Calculated properties

LiZnAs (P4/nmm) by r²SCAN => magnetic moment 0.00 μB per atom
ZrNbC2 (P-3m1) by r²SCAN => magnetic moment 0.00 μB per atom
Ta5CuGe2 (I4/mcm) by r²SCAN => magnetic moment 0.00 μB per atom
TiNiIr2 (P4/mmm) by r²SCAN => magnetic moment 0.00 μB per atom
Mn3B4 (Immm), (100) surface, 4.4 Å film by HSE03 => magnetic moment 1.48 μB per atom
TlCuCoCl5 (P1) by r2SCAN+U+rVV10 => magnetic moment 0.00 μB per atom
La3TiAl2O9 (P-3m1), -1.5% (11-20) biaxial strain by r²SCAN => magnetic moment 0.07 μB per atom
V2Ni8Pd (P-1) by r²SCAN => magnetic moment 0.00 μB per atom
Co3ZnAl4 (P4/mmm) by r²SCAN => magnetic moment 0.00 μB per atom
HfOs3B (Pm-3m) by GGA-PBEsol => magnetic moment 0.00 μB per atom
NiRh6Ir5 (Cmmm) by r²SCAN => magnetic moment 0.00 μB per atom
KSr2Ni2O6 (P1) by r2SCAN+U (remark: the magnetic order is undecided) => magnetic moment 0.18 μB per atom